First-principles data

formula, symmetry, functional, result
ordered CaTe0.25Se0.75, Pm-3m, GGA-PBEsol, conventional cell volume 215.5 Å³; number of atoms in the cell 8
Fe2NiPd, P4/nmm, r²SCAN, volume of the unit cell 100.1 Å³; number of formula units Z 2